First-principles data

r²SCAN run on Zn2SnSiAs4 (space group I-4) finished: largest linear electro-optic coefficient = 3.42 pm/V, (n³r)_max = 144 pm/V, largest electro-optic n³r normalised to the permittivity along the field = 10.2 pm/V